Computed values

C₁₀H₇O₅W in P1̄
functional: r²SCAN+rVV10
distance to the convex hull: 356 meV/atom
crystal binding energy relative to isolated atoms: 5.42 eV per atom
ρ: 2.74 g cm⁻³
formation energy E_f calculated with spin–orbit coupling (SOC): -0.368 eV per atom

Ga₃AsTe₂Se in Cm
functional: r²SCAN+rVV10
distance to the convex hull: 17 meV/atom
crystal binding energy relative to isolated atoms: 3.30 eV per atom
ρ: 5.41 g cm⁻³
formation energy E_f calculated with spin–orbit coupling (SOC): -0.455 eV per atom

ZnAlAsSe in R3m, holes in the valence band
functional: r²SCAN + spin-orbit coupling
thermopower S with 1e+18 carriers/cm³ at 900 K: 665 μV/K
thermopower S with 1e+19 carriers/cm³ at 900 K: 468 μV/K
thermopower S with 1e+20 carriers/cm³ at 900 K: 280 μV/K
thermopower S with 1e+21 carriers/cm³ at 900 K: 131 μV/K

NbV₂Ga₂ in P4/mbm
functional: r2SCAN
ε″ (interband, 3 eV): 17
ε″ (interband, 5 eV): 9.3

γ-yttrium pyrosilicate, Zr_Y
functional: r²SCAN with HSE06 band edges
PL band width W(300 K) for hole capture by the 0 state: 0.72 eV

CsKAgF₅ in Pmmm, 3 + 3 superlattice
functional: optPBE-vdW
density of states within about 0.4 eV of the Fermi energy: 0.442 states/eV per atom

Al2PAs in R-3m, neutral As vacancy, 32-atom cell
functional: PBEsol+D3(BJ)
density of states within about 0.4 eV of the Fermi energy: 0.242 states/eV per atom

Fe₄Al₁₁ in P1̄
functional: r2SCAN
rigidity modulus: 77.0 GPa
Young's modulus of elasticity: 194 GPa
lateral contraction ratio ν: 0.26
ρ: 4.25 g cm⁻³
modulus of hydrostatic compression: 135 GPa
A^U: 0.28